Computed values

NaOH·4H2O (space group P212121) | r2SCAN+rVV10 shifted to the HSE06 gap | lowest photon energy with direct absorption coefficient α_dir ≥ 1 μm⁻¹ 6.69 eV | calculated E_onset − Eg 0.17 eV | lowest photon energy with direct absorption coefficient α_dir ≥ 10 μm⁻¹ 7.68 eV | linear absorption coefficient (direct transitions, 589 nm) 0.00 per μm | ideal PCE at 0.5 μm absorber thickness (direct transitions only) 0.0 %
NiAs-type BaO (space group P63/mmc), Ce on Ba's site | r2SCAN with HSE06 band edges (remark: further charges may be stable) | unpaired electron number in the q = +2 state 0.00 | unpaired electron number in the q = +1 state 1
CoNiHg2 intermetallic (space group P4/mmm) | optB88-vdW | net magnetic moment μ 0.22 Bohr magnetons per atom
C8H8ClN3S (space group P-1) | r2SCAN+rVV10 shifted to the HSE06 gap | calculated E_onset − Eg 0.11 eV | lowest photon energy with direct absorption coefficient α_dir ≥ 10 μm⁻¹ 3.47 eV | linear absorption coefficient (direct transitions, 589 nm) 0.00 per μm | ideal PCE at 0.5 μm absorber thickness (direct transitions only) 1.4 %
indium gallium antimonide InGa2Sb3 (space group Cc) | r2SCAN and r2SCAN+rVV10 | electronic part of the relative permittivity (εel) 15.7 | ionic permittivity 1.45 | refractive index 3.96 | optical anisotropy Δn 0.002 | below-gap reflectance 0.356 | electronic polarizability 36.1 Å³ per formula unit
CePd2Ga3 (space group P6/mmm), (10-10) surface | DFT-r2SCAN | surface energy γ 1.15 J m-2
LiGaSiSe4(110) slab (space group I222) | DFT-r2SCAN | surface energy γ 0.10 J m-2
La5Si2P2 (space group Cmce) | r2SCAN+rVV10 | dNN(Si–Si) 2.50 Å | distance between the nearest lanthanum and phosphorus atoms 3.02 Å
tantalum molybdenum sulfide TaMo4S10 (space group P1) | r2SCAN+rVV10 | formation enthalpy -1.03 eV/atom
Ca2MnAlSe5 (space group Cmc21), at 300 K | DFT-r2SCAN | median mean free path of heat-carrying phonons 5.3 nm | median speed of heat-carrying phonons 1.7 km s⁻¹ | median lifetime of heat-carrying phonons 3.4 ps
BaBi3Fe3TiO12 (space group R3) | r2SCAN+U and HSE06 | electronic part of the relative permittivity (εel) 5.81 | ionic permittivity 37.2 | refractive index 2.41 | optical anisotropy Δn 0.132 | below-gap reflectance 0.171 | electronic polarizability 37.4 Å³ per formula unit
HfTiGe2O8 (space group P2/c), 2 + 2 superlattice | DFT-PBEsol | E_onset (α = 10 μm⁻¹) 2.790 eV | power reflection coefficient at 589 nm 19.38 % | index of refraction at 589 nm 2.573 | extinction coefficient at 589 nm 0.000 | index of refraction at 193 nm 2.247 | extinction coefficient at 193 nm 1.280
YSc3P3 (space group P213) | DFT-r2SCAN | second-order elastic constant C11 175 GPa | second-order elastic constant C12 58.7 GPa | second-order elastic constant C44 32.6 GPa
lead chromium oxide PbCrO4 (space group P21/c) | r2SCANh | formation enthalpy -1.64 eV/atom [experimental value: formation enthalpy -930.9 kJ/mol (298.15 K)]
PbPt(PO4)2 (space group C2/m) | r2SCAN shifted to the HSE06 gap | refractive index for 589 nm light polarised at an angle of 24° to the a-axis 1.98 | b-axis refractive index at 589 nm 2.02 | n at 589 nm along the indicatrix axis 20° from the crystallographic c axis 2.11
MnCoSi in contact with Si (110) | r2SCAN with HSE06 band edges (remark: this method failed its lab check) | Schottky barrier Φn 0.31 eV | Schottky barrier Φp 0.81 eV
wurtzite MgTe (space group P63mc), Hg substituting for Mg, 1 in 18 | MACE-MPA-0 (machine-learned potential) | substitution energy 1.48 eV
HfPt9Al2 intermetallic (space group P4/mmm) | DFT-r2SCAN | G-modulus 97.7 GPa | modulus of elasticity 259 GPa | transverse contraction ratio 0.33 | D_calc 18.1 g/cm³ | bulk modulus (K) 247 GPa | universal anisotropy factor AU 0.24
calcium bismuth indium oxide Ca2BiInO6 (space group R-3) | DFT-r2SCAN | second-order elastic constant C15 -1.6 GPa
silver copper platinum oxide Ag2CuPtO4 (space group P2/m), at 300 K | DFT-r2SCAN | frequency at which the normalised accumulated lattice thermal conductivity for 100 nm crystallites reaches 50% 132 cm-1 | frequency at which the normalised accumulated lattice thermal conductivity for 100 nm crystallites reaches 90% 277 cm-1
beryllium mercury zinc selenide BeHg2Zn2Se5 (space group I-4m2), -2.4% uniaxial strain along [100] | PET-OMAD-S+D3(BJ) (machine-learned potential) | strain energy per atom 2.679 meV/atom | stress along the uniaxial loading direction (positive for tension) -1.578 GPa
La2Li3AlGa4 intermetallic (space group P-4m2) | PET-OMat-S (machine-learned potential) (remark: without LO-TO splitting) | maximum zone-center phonon frequency (no LO-TO splitting) 407 cm-1
lead silicide PbSi5 (space group C2/m), -1.2% biaxial strain in the (001) plane | PET-OMAD-S (machine-learned potential) (remark: without LO-TO splitting) | maximum zone-center phonon frequency (no LO-TO splitting) 490 cm-1
sodium lithium silver iodide NaLi2AgI4 (space group I-42m), -3% uniaxial strain along [110] | DFT-r2SCAN | cell parameter a 6.531 Å | c 13.49 Å | D_calc 3.768 g/cm³ | ⟨dNN⟩ 2.821 Å | min. Na–1NN distance 3.028 Å | longest center-to-vertex distance in the Na coordination polyhedron 3.028 Å
rhombohedral RbSmS2 (10-14)/orthorhombic BaZnOS (010) junction | r2SCAN+rVV10 | ideal work of separation 0.52 J m-2 | shortest nearest-neighbor distance across the interface 2.90 Å | interface dipole (ID) -0.77 eV
YRh2 intermetallic (space group P63/mmc) | DFT-r2SCAN | N(EF) 0.60 per eV per atom
Na8GeAs4 (space group Fd-3m), vanadium substituting for Ge, in the growth that favours it most | r2SCAN with HSE06 band edges (remark: Its formation energy is below zero at every Fermi level, so either the crystal takes up this defect in bulk, or a competing phase that would limit it isn't listed) | E_form (EF at midgap) -0.68 eV
Ca3Ta3MoN8 (space group R-3m) | DFT-r2SCAN | calcium 3d density of states at the Fermi energy per eV per calcium atom 0.14 | tantalum 5d density of states at the Fermi energy per eV per tantalum atom 0.38 | molybdenum 4d density of states at the Fermi energy per eV per molybdenum atom 1.14 | nitrogen 2p density of states at the Fermi energy per eV per nitrogen atom 0.099
marcasite FeTe2 (space group Pnnm) | r2SCAN + spin-orbit coupling (remark: The undoped crystal's own electrons and holes change the coefficient by 10 μV/K or more up to 10¹⁹ per cm³ at 600 K and up to 10²⁰ at 900 K, and the second set's often at heavier doping and lower temperature too. Those values hang on the gap, and on giving electrons and holes the same relaxation time. r2SCAN usually makes a gap too narrow) | σc/τ (undoped, 300 K) 0.0013 ×10¹⁸ per Ω m s | σc/τ (undoped, 600 K) 0.19 ×10¹⁸ per Ω m s | σc/τ (undoped, 900 K) 1.2 ×10¹⁸ per Ω m s
MoCrB (space group Pmma) | DFT-r2SCAN | molybdenum 4d density of states at the Fermi energy per eV per molybdenum atom 0.35 | chromium 3d density of states at the Fermi energy per eV per chromium atom 0.86 | boron 2p density of states at the Fermi energy per eV per boron atom 0.069
GeGaBiSe (space group P3m1) | BLYP+D3 (remark: doubtful: it relaxed to a cell whose proportions differ from the given one's by over 8%) | atomic volume 30.0 Å3/atom
LiCu6Al6 intermetallic (space group Immm) | DFT-r2SCAN | ωp 5.07 eV | square root of the mean-square Fermi velocity 6.34 ×10⁵ m/s | figure of merit ρ0λ 13.1 ×10⁻¹⁶ Ω m² | smallest principal plasma frequency 4.80 eV | max. plasma freq. 5.57 eV | figure of merit ρλ along the optimal transport axis 11.7 ×10⁻¹⁶ Ω m²